Simulation summary

Crystal; Symmetry; Case; Functional; Result
Hf₂Se₃; R3̄, no. 148; -; r2SCAN; bulk elastic modulus 74 GPa
InAu₄Mn; P4/mmm, no. 123; -; r2SCAN; "volume dependence of the magnetic moment, ∂ln m/∂ln V 0.25; K 111 GPa"
RuK₂F₂Cl₄; C2/m, no. 12; Cs(K) center, 1-in-8 replacement; r2SCAN; "M_tot per cell 8 Bohr magnetons; maximum spin magnetic moment on a single atom 1.596 Bohr magnetons"
Ca3Mg2Ni7; R-3m; -; r2SCAN; "reflectance at 450 nm 47 %; reflectance at 550 nm 57 %; reflectance at 633 nm 60 %; reflectance at 650 nm 60 %"